{"compound": "cubic CsPbF3", "space_group": "Pm-3m", "method": "SevenNet-l3i5 (machine-learned potential)", "volume of the conventional unit cell (5 atoms) [Å³]": 117.6}
{"compound": "Fe2Co5Ge", "space_group": "Pbam", "method": "MACE-MPA-0 (machine-learned potential)", "volume of the conventional unit cell (16 atoms) [Å³]": 184.4}